rubidium iron oxide (Rb2Fe4O7) (P-31m) / r2SCAN+U fit to orders / spin-wave bandwidth from exchange constants fitted to magnetic orderings: 122 meV / Curie-Weiss temperature from energy mapping: -1074 K / magnon velocity from energy mapping: 28.2 km s⁻¹ / mean-field T_N from exchange constants fitted to magnetic orderings: 1019 K